DFT results

Within PBE, Y4FeGa12 (Im-3m) is found to have a total spin moment of 1.32 μB/formula unit. Within LDA, Zn3WN4 (P-43m) is found to have a total spin moment of 0.00 μB/formula unit. Within rev-vdW-DF2, YSI (Pmmn) is found to have a total spin moment of 0.00 μB/formula unit. BeC3N2 (P2_1) was studied in r2SCAN, where its total spin moment equals 0.00 μB/formula unit. Within r2SCAN, LiPrPb6 (P6_3/mmc) (remark: 4f moments left out) is found to have a total spin moment of 0.00 μB/formula unit. TaMoB2 (Amm2) was studied in r2SCAN, where its total spin moment equals 0.00 μB/formula unit. Within r2SCAN, Hf5Al3 (P6_3/mcm) (remark: the magnetic order is undecided) is found to have a total spin moment of 0.50 μB/formula unit. BaCaHf2O6 (I4mm) was studied in r²SCAN+rVV10, where its total spin moment equals 0.00 μB/formula unit. Within r²SCAN+U, CaCoNpO6 (P-31c) is found to have a total spin moment of 0.00 μB/formula unit. Na3CeRh2Se6 (C2/m) was studied in r2SCAN, where its total spin moment equals 0.99 μB/formula unit. RuNi2Pt2Pd (P4/mmm) was studied in PBEsol (remark: another spin order may be lower), where its total spin moment equals 1.41 μB/formula unit. Within r²SCAN+rVV10, Pt3S2 (I213) is found to have a total spin moment of 0.00 μB/formula unit. Within r2SCAN, Ba2Ag2CoO2Se2 (I4/mmm) is found to have a total spin moment of 0.00 μB/formula unit. MnNi2Al3 (P4/mmm) was studied in PBEsol, where its total spin moment equals 2.02 μB/formula unit. Within r²SCAN+rVV10, LaSeCl (Pnma) is found to have a total spin moment of 0.00 μB/formula unit. Ta3In (Pm-3n) was studied in PBE, where its total spin moment equals 0.00 μB/formula unit.